Simulation summary

We ran PET-MAD-S 1.6 (machine-learned potential) on HfTi3O8 (Amm2) and found that its unit cell volume (24 atoms) is 263.9 Å³.